DFT results

At the DFT (r2SCAN) level, monoclinic V7S8 (C2) shows a unit cell volume (Z = 2) of 483.9 Å³. According to SevenNet-0 (machine-learned potential), monoclinic Ni11Fe4Mn (Cm) has a unit cell volume of 354.8 Å³ and a number of formula units Z of 2. At the DFT (r2SCAN) level, Fr2AgBiBr2Cl4 (I4/mmm) shows a unit cell volume of 673.3 Å³, a number of atoms in the cell of 20 and a volume per atom of 33.67 Å³. According to DFT (r2SCAN), tetragonal Cu2AuPd5 (I4/mmm) has a unit cell volume of 231.5 Å³, a number of atoms in the cell of 16 and a volume per atom of 14.47 Å³. At the r2SCAN+rVV10 level, orthorhombic Cs2Br3Cl3 (Pmc2_1) shows a unit cell volume of 553.9 Å³ and a number of atoms in the cell of 16. According to DFT (PBE), cubic Ti2PbSrO6 (Fm-3m) has a unit cell volume of 495.1 Å³ and a number of atoms in the cell of 40. According to r2SCAN+D3(BJ), SeOI2 (Pmmn) has a conventional cell volume of 243.1 Å³ and a number of formula units Z of 2. According to PET-OMat-S (machine-learned potential), orthorhombic WHfO5 (Amm2) has a unit cell volume of 204.0 Å³ and a number of atoms in the cell of 14. According to DFT (r2SCAN), rhombohedral VNiF6 (R-3) (remark: not the ground state) has a volume of the conventional unit cell (hexagonal axes, 24 atoms) of 284.4 Å³. According to DFT (PBE), LaSnBi (Cmcm) has a cell volume V (Z = 4) of 379.4 Å³. At the SevenNet-0 (machine-learned potential) level, SrPbDySbO6 (F-43m) shows a volume of the unit cell (Z = 4) of 592.5 Å³ and a volume per atom of 14.81 Å³. At the rev-vdW-DF2 level, Ge2BiSbS5 (R3m) shows a cell volume (hexagonal axes) of 633.5 Å³ and a number of atoms in the cell of 27. According to vdW-DF-cx, tetragonal Ga6CoLa (P4/mmm) has a unit cell volume (8 atoms) of 144.5 Å³. At the DFT (r2SCAN) level, Sc2PbS (R-3m) shows a cell volume V (hexagonal axes, Z = 3) of 256.3 Å³. According to SevenNet-l3i5 (machine-learned potential), orthorhombic PtRu5CoTa5 (Imm2) has a cell volume of 374.2 Å³ and a number of atoms in the cell of 24. At the vdW-DF-C09 level, NiP2GeSe6 (C2) shows a unit cell volume (Z = 2) of 457.3 Å³. At the DFT (PBEsol) level, rhombohedral SrBaSbCl (R3m) shows a volume of the unit cell (hexagonal axes) of 428.5 Å³ and a number of atoms in the cell of 12. At the DFT (PBEsol) level, Ca3Hg3As2P (P-62m) shows a cell volume of 206.8 Å³, a number of atoms in the cell of 9 and a volume per atom of 22.97 Å³. At the rigid-ion Morse (force field) level, quartz (SiO2) (P3_221) shows a cell volume V (9 atoms) of 114.1 Å³. At the Stillinger-Weber (force field) level, tetragonal Cd4S2SeTe (I-42m) shows a cell volume (32 atoms) of 885.6 Å³ and a volume per atom of 27.67 Å³. According to DFT (r2SCAN), Cs2Na2BeP2 (R-3m) has a volume of the unit cell (hexagonal axes, 21 atoms) of 689.2 Å³. According to r2SCAN+rVV10, tetragonal In4Se3S3 (I-4m2) has a cell volume V of 2074 Å³ and a number of atoms in the cell of 80. According to DFT (PBEsol), rhombohedral WLiNa2O3F3 (R3) has a unit-cell volume (hexagonal axes) of 374.1 Å³ and a number of formula units Z of 3. According to DFT (r2SCAN), orthorhombic SnLa (Cmcm) has a cell volume (Z = 4) of 258.3 Å³ and a volume per atom of 32.29 Å³. According to DFT-LDA, orthorhombic As2OS2 (Cmc2_1) (remark: doubtful: it relaxed to a cell whose proportions differ from the given one's by over 8%) has a volume of the conventional unit cell of 350.4 Å³ and a number of atoms in the cell of 20. According to hybrid DFT (HSE06), tetragonal Ni2KS2 (I4/mmm) (remark: doubtful: it relaxed to a cell whose proportions differ from the given one's by over 8%) has a volume of the conventional unit cell (Z = 2) of 184.9 Å³. According to PBE+D3(BJ), trigonal GaB3N3P (P3m1) has a volume of the unit cell of 86.14 Å³ and a number of formula units Z of 1. According to r2SCAN+rVV10, tetragonal Hg3TeI4 (I-4m2) has a unit cell volume (Z = 2) of 630.1 Å³. According to DFT (r2SCAN), In5NAs3Sb (R3m) has a cell volume V (hexagonal axes) of 809.2 Å³ and a number of formula units Z of 3. At the SOGGA level, monoclinic Ag4HClBr2 (P2/m) shows a unit-cell volume (8 atoms) of 148.3 Å³ and a volume per atom of 18.54 Å³. At the vdW-DF2 level, monoclinic Ga3In2Sb5 (Cm) shows a unit-cell volume (20 atoms) of 715.0 Å³ and a volume per atom of 35.75 Å³. At the DFT (r2SCAN) level, 2H-YCuO2 (P63/mmc) shows a cell volume of 122.7 Å³ and a number of atoms in the cell of 8.